* GaInSTe2 (space group Cc): DFT (PBEsol) conventional cell volume 607.5 Å³, number of atoms in the cell 20, volume per atom 30.37 Å³
* gallium niobate (GaNbO4) (space group F-43m): SevenNet-0 (machine-learned potential) cell volume 623.8 Å³, number of formula units Z 4
* TiZrHfS3Se3 (space group Cm): PET-OMAD-S+D3(BJ) (machine-learned potential) cell volume V 365.5 Å³, number of atoms in the cell 18
* InScO3 (space group R-3c): r2SCAN meta-GGA unit cell volume (hexagonal axes) 369.6 Å³, number of atoms in the cell 30, volume per atom 12.32 Å³
* NaGa2 (space group Imma): DFT (PBEsol) unit cell volume 242.4 Å³, number of formula units Z 4, volume per atom 20.20 Å³
* cubic sodium selenoantimonate: r2SCAN+rVV10 unit cell volume (Z = 2) 409.4 Å³
* Mo2TiSiC4 (space group P3m1): OFR2 volume of the conventional unit cell 97.39 Å³, number of formula units Z 1, volume per atom 12.17 Å³
* Al4YN5 (space group Cmc21): r2SCAN meta-GGA unit-cell volume (Z = 4) 463.2 Å³
* NbLaBa2O6 (space group C2/m): DFT (PBEsol) unit-cell volume 316.0 Å³, number of formula units Z 2
* VTaN2 (space group P3m1): DFT (PBEsol) unit cell volume (4 atoms) 46.26 Å³
* WNb (space group Pm-3m): DFT (PBEsol) volume of the conventional unit cell 32.97 Å³, number of formula units Z 1, volume per atom 16.49 Å³
* MoWCu2O8 (space group P1): r2SCAN meta-GGA unit cell volume (12 atoms) 133.4 Å³
* PtV (space group P4/mmm): PET-OMat-S (machine-learned potential) cell volume V (2 atoms) 28.51 Å³
* CuSrO2 (space group Cmmm): HSE06 hybrid DFT conventional cell volume 212.9 Å³, number of formula units Z 4
* Ba4Te3S (space group Pm-3m): PET-OMAD-S (machine-learned potential) volume of the unit cell 316.7 Å³, number of formula units Z 1
* alpha-lithium aluminum oxide: SevenNet-l3i5 (machine-learned potential) cell volume V (hexagonal axes) 99.62 Å³, number of formula units Z 3